{"compound": "Tl-2212 (Tl2Ba2CaCu2O8)", "method": "r²SCAN+rVV10", "cell volume [Å³]": 436.5, "number of formula units Z": 2}